Q: What does HSE06 + SOC give for PdSnS (space group Pca2₁)?
A: The undoped Seebeck coefficient (300 K) is -256 μV/K, the undoped Seebeck coefficient (600 K) is -125 μV/K and the undoped Seebeck coefficient (900 K) is -89 μV/K.